Ba2 O6 Rh1 Ti1 [Fm-3m, No. 225] was studied in r²SCAN, where its stiffness matrix element C11 equals 305 GPa, its stiffness matrix element C12 equals 115 GPa and its stiffness matrix element C44 equals 108 GPa.